Ba3P14 [P2_1/c] | r2SCAN | highest polar longitudinal optical phonon frequency: 465 1/cm
AuPd2F6 [C2/m] | r2SCAN+rVV10 and HSE06 | highest polar longitudinal optical phonon frequency: 598 1/cm
ordered Sb2Se1.5S1.5 [P2_1/m] | r2SCAN and r2SCAN+rVV10 | highest polar longitudinal optical phonon frequency: 328 1/cm
avogadrite (KBF4) | r2SCAN | highest polar longitudinal optical phonon frequency: 1180 1/cm
ordered Mg0.5Zn0.5Se [I-42d] | r2SCAN and r2SCAN+rVV10 | highest polar longitudinal optical phonon frequency: 329 1/cm
MgLaB5O10 [P2_1/c] | r2SCAN | highest polar longitudinal optical phonon frequency: 1468 1/cm
Au2BaP4 [Fddd] | r2SCAN | highest polar longitudinal optical phonon frequency: 430 1/cm
ScCuBa2O4 [P4/mmm] | r2SCAN | highest polar longitudinal optical phonon frequency: 728 1/cm
RbGeBr3 [Pna2_1] | r2SCAN and r2SCAN+rVV10 | highest polar longitudinal optical phonon frequency: 217 1/cm
AgI [F-43m] | r2SCAN and r2SCAN+rVV10 | highest polar longitudinal optical phonon frequency: 120 1/cm [expt.: AgI (β, P63mc): zone-centre LO phonon = 124 cm⁻¹ (single crystal, 80 K, A1, Raman)]
Y13Gd3O24 [P1] | r2SCAN and HSE06 | highest polar longitudinal optical phonon frequency: 623 1/cm
BaO2 [Pnma] | r2SCAN | highest polar longitudinal optical phonon frequency: 931 1/cm
AgCu5F12 [P-1] | r2SCAN and HSE06 | highest polar longitudinal optical phonon frequency: 613 1/cm
Sb4O5Br2 [P2_1/c] | r2SCAN | highest polar longitudinal optical phonon frequency: 857 1/cm
ZnBa2AsP [Pmmn] | r2SCAN and r2SCAN+rVV10 | highest polar longitudinal optical phonon frequency: 279 1/cm